First-principles data

According to DFT-r2SCAN, Sr2FeN2 (P-1) has a computed electronic band gap of 0.4 eV.
At the DFT-r2SCAN level, the (010) Cs2SrZn2Se4 surface (C2/m) (d_slab = 8.4 Å) shows an E_vac − E_VBM of 4.2 eV.
At the DFT-r2SCAN level, YCoNiGe2 (I-4m2) shows an Y 4d orbital occupancy per atom of 2.2, a centroid of the occupied Y 4d PDOS (EF = 0) of -2.74 eV, a Co 3d orbital occupancy per atom of 7.9, a centroid of the occupied Co 3d PDOS (EF = 0) of -2.10 eV, a Ni 3d orbital occupancy per atom of 8.9 and a centroid of the occupied Ni 3d PDOS (EF = 0) of -2.21 eV.
According to DFT-r2SCAN, La5RuPt2 (C2/m) has a volume-normalized absorption cross section of a small nanosphere in water (400–700 nm) of 20 μm²/μm³ and a volume-normalized absorption cross section of a small nanosphere in water (700–1350 nm) of 5.7 μm²/μm³.
At the DFT-r2SCAN level, AgPbF6 (P-1) shows an electron DOS mass mde of 20 m_0, a NC (300 K) of 2.2e+21 cm⁻³, a CB1–CB2 separation within the CBM spin channel of 0.86 eV, a hole effective mass mp* of 3.3 m_0, a density of states effective mass of holes of 3.2 m_0 and a NV (300 K) of 1.4e+20 cm⁻³.
According to DFT-r2SCAN, La3RuIn (Cmcm) has an average volume per atom of 32 Å^3/atom.
According to DFT-r2SCAN, ZrNbFe4 (F-43m) has a R(450 nm) of 54 %, a R(550 nm) of 58 %, a R(633 nm) of 61 % and a R(650 nm) of 61 %.
At the vdW-DF3-opt2 level, the (010) surface of ZrTiTe3 (P21/m) (7.6 Å film) (remark: doubtful: the gap is so narrow that the bands may be crossed or inverted) shows a computed electronic band gap of 0.1 eV.
At the DFT-r2SCAN level, LaMgGe2 (Pnma) shows a R(450 nm) of 51 %, a R(550 nm) of 46 %, a R(633 nm) of 46 % and a R(650 nm) of 47 %.
At the DFT-r2SCAN level, Y5Mg4Ru4 (I4/m) shows an Im ε_inter at ħω = 0.5 eV of 67, an Im ε_inter at ħω = 0.75 eV of 49, an Im ε_inter at ħω = 1 eV of 37, an Im ε_inter at ħω = 1.25 eV of 33, an Im ε_inter at ħω = 1.5 eV of 37 and an Im ε_inter at ħω = 2 eV of 23.
According to r2SCAN+U, orthorhombic TbCrO3 has a maximum sphere-projected spin moment ms without 4f moments of 2.37 μ_B, a mean spin splitting ⟨ΔEs⟩ of the filled bands (topmost 1 eV) of 0.020 eV, a mean spin splitting ⟨ΔEs⟩ of the empty bands (lowest 1 eV) of 0.014 eV and a stabilization energy of the best altermagnetic state over the best competing magnetic state of 3.8 meV per magnetic atom.
According to r2SCAN with HSE06 band edges, Co on the Cu site in AgCuAl2Se4 (I-42m) (remark: further charges may be stable) has an E_ZPL (hole capture, initial charge 0) of 0.96 eV, a Franck–Condon shift for hole capture at charge 0 of 0.18 eV, a ⟨ħω⟩ (h⁺ capture, initial q = 0) of 31 meV, a lower limit of the Huang-Rhys parameter for hole capture at q = 0 of 5.7, a classical activation energy for non-radiative capture of a hole by the defect with charge 0 of 0.87 eV and an Eem (radiative h⁺ capture, initial charge 0) of 0.78 eV.
At the DFT-r2SCAN level, RuIr2Cu (P4/mmm) shows an average Ru Bader charge of 0.34 e, an average Ir Bader charge of -0.31 e and an average Cu Bader charge of 0.28 e.
According to DFT-r2SCAN, MgRuIn (Cmcm) has a colour parameter L* of 75, a CIE a* of -2, a b* coordinate in CIELAB colour space of 4 and a CIE 1976 a,b chroma of 4.
According to DFT-r2SCAN, Y2Mg7 (R-3m) has a shortest Mg–Mg bond length of 2.96 Å and a nearest-neighbour Y–Mg distance of 3.46 Å.
At the DFT-r2SCAN level, LiNb4S8 (R3m) (remark: the magnetic order is undecided) shows a maximum local magnetic moment of 0.46 μ_B, a magnetisation μ0M of 0.08 T, an absolute DOS spin polarization at EF of 38 % and a FM stabilisation energy against the most favourable competing order of 0.0 meV per magnetic atom.
At the PBEsol+DMFT level, CoSn2 (I4/mcm) shows a largest screened d-shell local moment in the paramagnetic phase of 0.174 μ_B, a maximum instantaneous local moment of a d shell of 1.394 μ_B and a quasiparticle mass renormalisation of 1.363.
At the DFT-r2SCAN level, InAlF6 (R-3) (at T = 600 K) shows a 50% quantile of the κL-weighted phonon frequency distribution for a 100 nm grain size of 66 cm⁻¹ and a 90% quantile of the κL-weighted phonon frequency distribution for a 100 nm grain size of 334 cm⁻¹.
At the DFT-r2SCAN level, LiSr2NH2 (Pnma) (remark: without LO-TO splitting) shows a highest phonon wavenumber at q = 0 (without LO–TO splitting) of 875 cm⁻¹.
According to DFT-r2SCAN, Na6Sn2S7 (C2/c) has an energy separation ΔE to the next valence band of 0.00 eV.
According to DFT-r2SCAN, Pt4SeS3 (P-4m2) has a rate of change of the band gap with pressure of 18.8 meV/GPa, a computed slope of Eg versus the natural logarithm of volume of -2.42 eV, a computed volume deformation potential of the minimum direct band gap of -2.42 eV and a bulk modulus of 128 GPa.
According to DFT-r2SCAN, Mn2Rh4SnGe (P4/mmm) has an E_form of -0.6 eV/atom.
At the DFT-r2SCAN level, the 119Sn Mössbauer spectrum of Ca8Sn2Bi (C2/m) shows an isomer shift (IS) at the Sn site relative to CaSnO3 or SnO2 of 1.84 mm/s, a quadrupole splitting ΔEQ of Sn of -0.55 mm/s, a Sn-site Vzz of 6.45 ×10²¹ V/m² and an electric field gradient asymmetry η at the tin nucleus of 0.39.
According to DFT-r2SCAN, MgZrIn2 (Cmmm) has an Im ε_inter at ħω = 3 eV of 16 and an Im ε_inter at ħω = 5 eV of 8.4.
At the DFT-r2SCAN level, CaScIr (P4/nmm) shows a R(450 nm) of 41 %, a R(550 nm) of 34 %, a R(633 nm) of 58 % and a R(650 nm) of 59 %.
According to DFT-r2SCAN, Mg2Cd3TeS4 (I-4m2) has a powder SHG coefficient of 8.24 pm/V, a largest second-harmonic generation d coefficient for all-parallel polarisations of 11.3 pm/V and a Miller's delta of 0.113 pm/V.
According to DFT-HSE06, Cu2MgSiTe3S (Cm) has a computed electronic band gap of 1.7 eV.
According to vdW-DF3-opt1, Ba4CaSc3Sb4 (I-42m) has an enthalpy of mixing ΔH_mix from the P4/nmm end members BaCaSb and BaScSb of 27.13 meV atom⁻¹.
According to r2SCAN+rVV10, AlReCl8 (Cmcm) has an average Bader volume of Al of 4.6 Å3, an average Bader volume of Re of 12.8 Å3 and an average Bader volume of Cl of 30.0 Å3.
At the DFT-r2SCAN level, HfCuAs2 (P4/nmm) shows a ħω_p (intraband, unscreened) of 4.70 eV, a lowest of the three principal unscreened plasma energies of 2.52 eV, a position of the lowest plasmon resonance of 18.61 eV, a solar absorptance at zero transmittance of 45 %, a light transmittance τv of a 10 nm layer of 23 % and a spectral width of the hyperbolic regime of 0.00 eV.
At the DFT-r2SCAN level, FeNb5O14 (P-1) shows a ρ of 4.61 g/cc, an energy relative to competing phases of 35 meV atom⁻¹ and a cohesive energy of 6.54 eV/atom.
According to r2SCAN+rVV10, GaSAt (P21/c) has an average Ga Bader charge of 1.15 e, an average S Bader charge of -0.88 e and an average At Bader charge of -0.28 e.